Simulation summary

Formula	Space group	Method	r.m.s. velocity on the Fermi surface [10⁵ m/s]	Difference in squared plasma frequency (majority spin minus minority spin) [eV²]
MgZr3Fe8	R3m	DFT-r2SCAN	2.84	3.1